## Hf₆PtSb₂ [P6̄2m]
r2SCAN results
elastic constant (C11): 233 GPa
elastic constant (C12): 102 GPa
elastic constant (C13): 93.2 GPa
elastic constant (C33): 198 GPa
elastic constant (C44): 87.9 GPa

## CaLaCuTeS₂ [Cmcm]
r2SCAN+rVV10 results
elastic constant (C44): 1.2 GPa
elastic constant (C55): 25.4 GPa
elastic constant (C66): 23.0 GPa

## NaLiB₂N₂H₁₀ [P1̄]
r2SCAN results
elastic constant (C24): 1.9 GPa
elastic constant (C25): -1.7 GPa
elastic constant (C26): -0.5 GPa
elastic constant (C34): 3.8 GPa
elastic constant (C35): -2.9 GPa
elastic constant (C36): -0.2 GPa

## SbO(PO₄) [P2₁2₁2₁]
r2SCAN results
elastic constant (C44): 77.7 GPa
elastic constant (C55): 88.5 GPa
elastic constant (C66): 88.6 GPa

## C8H13Br2NO4 [P21]
r2SCAN+rVV10 results
elastic constant (C11): 18.6 GPa
elastic constant (C12): 6.6 GPa
elastic constant (C13): 6.7 GPa
elastic constant (C22): 24.8 GPa
elastic constant (C23): 10.3 GPa
elastic constant (C33): 17.2 GPa

## C10H8Br2CdI2N2 [P21/c]
r2SCAN+rVV10 results
elastic constant (C44): 12.5 GPa
elastic constant (C55): 3.9 GPa
elastic constant (C66): 4.8 GPa
elastic constant (C15): 0.4 GPa
elastic constant (C25): 4.0 GPa
elastic constant (C35): 3.1 GPa

## La₂Cu₃Zn₄Al [P4̄m2]
r2SCAN results
elastic constant (C11): 108 GPa
elastic constant (C12): 58.4 GPa
elastic constant (C13): 77.2 GPa
elastic constant (C33): 96.4 GPa
elastic constant (C44): 35.1 GPa
elastic constant (C66): 0.4 GPa

## W₂Al₃Ge [P1]
r2SCAN results
elastic constant (C11): 351 GPa
elastic constant (C12): 81.5 GPa
elastic constant (C13): 84.9 GPa
elastic constant (C22): 357 GPa
elastic constant (C23): 83.9 GPa
elastic constant (C33): 420 GPa

## Ba₂SeS [I4₁/amd]
r2SCAN+rVV10 results
elastic constant (C11): 99.8 GPa
elastic constant (C12): 14.9 GPa
elastic constant (C13): 15.2 GPa
elastic constant (C33): 101 GPa
elastic constant (C44): 17.3 GPa
elastic constant (C66): 17.1 GPa

## BaNb₂N₄ [Cc]
r2SCAN results
elastic constant (C11): 80.2 GPa
elastic constant (C12): 35.7 GPa
elastic constant (C13): 54.2 GPa
elastic constant (C22): 40.3 GPa
elastic constant (C23): 17.8 GPa
elastic constant (C33): 56.8 GPa

## YSc₂Ga₄ [Immm]
r2SCAN results
elastic constant (C11): 117 GPa
elastic constant (C12): 49.8 GPa
elastic constant (C13): 43.6 GPa
elastic constant (C22): 172 GPa
elastic constant (C23): 41.6 GPa
elastic constant (C33): 192 GPa

## Zn₂SeS [R3m]
r2SCAN results
elastic constant (C11): 123 GPa
elastic constant (C12): 48.8 GPa
elastic constant (C13): 41.0 GPa
elastic constant (C33): 133 GPa
elastic constant (C44): 28.3 GPa
elastic constant (C14): -11.9 GPa

## Ca(OH)I [C2/m]
r2SCAN+rVV10 results
elastic constant (C11): 37.9 GPa
elastic constant (C12): 23.4 GPa
elastic constant (C13): 20.6 GPa
elastic constant (C22): 72.1 GPa
elastic constant (C23): 20.9 GPa
elastic constant (C33): 52.4 GPa

## AlC₃NH₈Cl₂ [P1̄]
r2SCAN+rVV10 results
elastic constant (C45): -1.2 GPa
elastic constant (C46): -0.7 GPa
elastic constant (C56): 0.0 GPa

## Y₂Pd₄ZnAl₃ [P4̄m2]
r2SCAN results
elastic constant (C11): 113 GPa
elastic constant (C12): 102 GPa
elastic constant (C13): 116 GPa
elastic constant (C33): 127 GPa
elastic constant (C44): 36.5 GPa
elastic constant (C66): 19.0 GPa

## Sc₆IrAl₃ [P2₁/m]
r2SCAN results
elastic constant (C44): 47.1 GPa
elastic constant (C55): 30.6 GPa
elastic constant (C66): 54.9 GPa
elastic constant (C15): -14.2 GPa
elastic constant (C25): 7.7 GPa
elastic constant (C35): 7.6 GPa

## Na₂Cu(NO₃)₄ [P2₁/c]
r2SCAN results
elastic constant (C44): 13.4 GPa
elastic constant (C55): 8.3 GPa
elastic constant (C66): 12.8 GPa
elastic constant (C15): 2.9 GPa
elastic constant (C25): 1.9 GPa
elastic constant (C35): -3.1 GPa

## NiHfON [P2₁/m]
r2SCAN results
elastic constant (C46): 1.8 GPa

## tantalum triselenide [P2₁/m]
r2SCAN+rVV10 results
elastic constant (C46): -0.1 GPa

## Ba(SCN)Cl [P2₁/m]
r2SCAN results
elastic constant (C46): 1.1 GPa

## ErPtZn [Pnma]
r2SCAN results
elastic constant (C11): 162 GPa
elastic constant (C12): 113 GPa
elastic constant (C13): 76.1 GPa
elastic constant (C22): 142 GPa
elastic constant (C23): 114 GPa
elastic constant (C33): 168 GPa

## Mg₅WIr₆ [Immm]
r2SCAN results
elastic constant (C11): 330 GPa
elastic constant (C12): 126 GPa
elastic constant (C13): 91.4 GPa
elastic constant (C22): 265 GPa
elastic constant (C23): 131 GPa
elastic constant (C33): 324 GPa

## lutetium orthovanadate [Cmcm]
r2SCAN results
elastic constant (C11): 198 GPa
elastic constant (C12): 56.7 GPa
elastic constant (C13): 79.0 GPa
elastic constant (C22): 88.8 GPa
elastic constant (C23): 40.3 GPa
elastic constant (C33): 153 GPa

## Y₄SbPS₂ [P2/m]
r2SCAN results
elastic constant (C46): 21.7 GPa